Computed values

Task: estimate the DFT-r2SCAN result for Ca3Be2(HPO4)2(PO4)2·4H2O (space group P-1).
Answer: C24 2.4 GPa, C25 5.9 GPa, C26 3.3 GPa, C34 -3.7 GPa, C35 -4.6 GPa and C36 5.2 GPa

Task: estimate the r2SCAN + SOC result for holes in Ga₂MgSiN₄ (space group I4̄2m, no. 121).
Answer: max. power factor/τ (T = 300 K) 26 ×10¹⁰ W/(m K² s), max. power factor/τ (T = 600 K) 59 ×10¹⁰ W/(m K² s) and max. power factor/τ (T = 900 K) 72 ×10¹⁰ W/(m K² s)

Q: What does DFT-r2SCAN give for RhPt₃Si₄ (rhodium platinum silicide) (space group Pm, no. 6)?
A: The atomic volume is 14.7 A^3/atom.

Q: What does DFT-r2SCAN give for Y₄MgSe₅ (yttrium magnesium selenide) (space group I4/m, no. 87)?
A: The bulk modulus B is 79 GPa.

Task: estimate the r2SCAN+rVV10 result for BiSc₄Te₃ (bismuth scandium telluride) (space group I4/mmm, no. 139).
Answer: maximum ρλ over the transport axes 22.3 ×10⁻¹⁶ Ω m²

Task: estimate the r2SCAN+rVV10 result for C₈HCsN₄O₂ (space group P1̄, no. 2).
Answer: conduction-band effective mass at 22° from [11̄0] 8.0 m₀ and conduction-band effective mass at 4° from [110] 22 m₀

Q: What does DFT-r2SCAN give for Mg3Zn2Ga4 (space group C2/m)?
A: The shear modulus G is 24.5 GPa, the Young's modulus is 64.8 GPa, the Poisson's coefficient ν is 0.33, the ρ is 4.97 g/cc, the incompressibility K is 59.9 GPa and the universal anisotropy factor AU is 0.90.

Task: estimate the optB86b-vdW result for ZrTi₄Se₁₀ (zirconium titanium selenide) (space group P3̄m1, no. 164) (at 1 GPa).
Answer: electronic density of states near the Fermi level (within about 0.4 eV) 0.380 states/eV per atom

Q: What does DFT-r2SCAN give for ZrAg5 (space group C2/m)?
A: The width of the hyperbolic frequency range is 0.00 eV and the interband ε2 averaged over 800–2500 nm is 38.

Q: What does DFT-r2SCAN give for NaBaPdF₆ (sodium barium palladium fluoride) (space group C2, no. 5)?
A: The valence-band effective DOS at room temperature is 1.1e+21 cm⁻³, the separation of the two highest valence bands in the VBM spin channel is 1.20 eV and the energy spacing ΔE between the α- and β-spin valence-band tops is 1.08 eV.

Q: What does DFT-r2SCAN give for NiV₂Te₄ (nickel vanadium telluride) (space group C2/m, no. 12)?
A: The ρ is 7.485 g/cc, the mean nearest-neighbour distance is 2.624 Å, the length of lattice vector a is 13.89 Å, the unit-cell parameter b is 3.646 Å, the c is 6.604 Å and the lattice angle β of the conventional cell is 117.1 °.

Task: estimate the DFT-r2SCAN result for Cu₆Zn intermetallic (space group R3̄, no. 148).
Answer: ratio of absorption cross-section to particle volume for a small sphere suspended in water at wavelengths of 400 to 700 nm 29 μm²/μm³ and ratio of absorption cross-section to particle volume for a small sphere suspended in water at wavelengths of 700 to 1350 nm 0.76 μm²/μm³

Q: What does r2SCAN+rVV10 give for C13H7Cl2FO2 (space group P21)?
A: The Cl 3p electron count per atom (filled states) is 5.1, the Cl 3p-band center vs. VBM (occupied states) is -3.16 eV, the F 2p electron count per atom (filled states) is 5.3 and the F 2p-band center vs. VBM (occupied states) is -6.26 eV.

Q: What does DFT-r2SCAN give for Ba₂IrN₂ (barium iridium nitride) (space group I4/mmm, no. 139)?
A: The ε″ (interband, 0.5 eV) is 5.3, the ε″ (interband, 0.75 eV) is 2.0, the ε″ (interband, 1 eV) is 2.6, the ε″ (interband, 1.25 eV) is 3.6, the ε″ (interband, 1.5 eV) is 4.0 and the ε″ (interband, 2 eV) is 2.0.

Task: estimate the r2SCAN+U+rVV10 result for MoCoTeO₆ (space group P2₁2₁2, no. 18).
Answer: net spin moment 0.00 μ_B/atom

Q: What does DFT-r2SCAN give for La₂BiF₁₁ (lanthanum bismuth fluoride) (space group Ibam, no. 72)?
A: The a-axis hole mass mh,a is 6.5 m₀ and the hole effective mass along b is 15 m₀.

Task: estimate the DFT-r2SCAN result for fluorite europium(II) fluoride.
Answer: ratio of bulk to shear moduli (K/G) 2.34, speed of longitudinal sound waves 4.33 km/s, shear sound velocity 2.26 km/s, average sound velocity 2.53 km/s, Debye temp. 297 K and minimal lattice thermal conductivity (k_min) 0.77 W m-1 K-1
In experiments on it, the longitudinal speed of sound is 4.085 km/s (fluorite, 300 K, Hill average, ultrasonic pulse), the transverse speed of sound is 2.208 km/s (fluorite, 300 K, Hill average, ultrasonic pulse) and the Debye temperature is 243 K (CaF2 type, 298 K, diffraction, X-ray Debye-Waller factors).

Q: What does DFT-PBEsol give for PbTi₂O₅ (lead titanium oxide) (space group C2, no. 5) (at the lattice parameters of BaTi₂O₅)?
A: The lowest zone-center optical phonon frequency (negative if imaginary) is -46.66 cm^-1.

Task: estimate the DFT-r2SCAN result for MgZrNiPt intermetallic (space group F4̄3m, no. 216).
Answer: bulk modulus B 146 GPa

Q: What does r2SCAN+rVV10 with HSE06 band edges give for a vertical SnS/Sb₂Te₃ heterostructure of monolayers?
A: The conduction band step from Sb₂Te₃ to SnS is 1.406 eV.

Task: estimate the DFT-HSE06 result for WCsSbO₆ (space group Ima2, no. 46).
Answer: calculated energy band gap 4.37 eV

Q: What does DFT-r2SCAN give for GaSrBS₄ (space group P4/nbm, no. 125)?
A: The calculated energy band gap is 2.94 eV.

Q: What does r2SCAN+rVV10 give for CaLi₂GeBr₆ (space group C2/c, no. 15)?
A: The closest Li–Br contact distance is 2.49 Å, the closest Ge–Br contact distance is 2.60 Å and the closest Ca–Br contact distance is 2.85 Å.

Q: What does DFT-HSE06 give for a chemically disordered alloy of VₓTi₁₋ₓO₂ (x = 0.75) (space group Pnma, no. 62)?
A: The calculated energy band gap is 2.52 eV.

Q: What does HSE06 + SOC give for W₂CuYBa₄O₁₂ (space group P4/mmm, no. 123)?
A: The σ/τ at zero doping and T = 900 K is 0.0035 ×10¹⁸ per Ω m s.

Q: What does r2SCAN + SOC give for Mn₂FePd₅ intermetallic (space group I4/mmm, no. 139)?
A: The manganese orbital moment m_orb for S ∥ c is 0.006 Bohr magnetons, the iron orbital moment m_orb for S ∥ c is 0.054 Bohr magnetons, the m_orb(Mn) for M ∥ a is 0.004 Bohr magnetons and the m_orb(Fe) for M ∥ a is 0.065 Bohr magnetons.

Q: What does DFT (LDA) give for ZrSSe (space group P3m1, no. 156)?
A: The formation energy is -1.54 eV atom⁻¹.

Q: What does r2SCAN+rVV10 give for amorphous Si76Ga24 oxide (remark: a learned potential made the glass)?
A: The glass-limit thermal conductivity at room temperature from Cahill's formula is 0.96 W m-1 K-1, the Cahill-Pohl minimum thermal conductivity at high temperature is 1.1 W m-1 K-1, the longitudinal elastic wave speed is 5.24 km/s and the vT is 3.12 km/s.

Q: What does r2SCAN+rVV10 with HSE06 band edges give for the La_{Ba} defect in LiBaAs (lithium barium arsenide) (space group P6̄m2, no. 187) (under the most favorable growth conditions for the defect)?
A: The formation energy (charge +1, Fermi level at VBM) is -0.59 eV, the formation energy (charge -1, Fermi level at VBM) is 1.81 eV and the formation energy (charge -2, Fermi level at VBM) is 3.35 eV.

Task: estimate the DFT-r2SCAN result for Sr₆PtAu₂ intermetallic (space group P2₁/c, no. 14).
Answer: maximum ρλ over the transport axes 48.6 ×10⁻¹⁶ Ω m²

Q: What does DFT-r2SCAN give for NaNpF₅ (sodium neptunium fluoride) (space group C2/c, no. 15)?
A: The convex hull distance ΔE_hull is 97 meV atom⁻¹, the cohesive energy is 5.06 eV atom⁻¹, the ρ is 4.65 g/cc and the spin-orbit-corrected formation energy per atom is -3.657 eV atom⁻¹.

Q: What does DFT-r2SCAN give for La₁₀MgGa₉O₃₀ (lanthanum magnesium gallium oxide) (space group P1̄, no. 2)?
A: The g(EF) is 0.35 per eV per atom.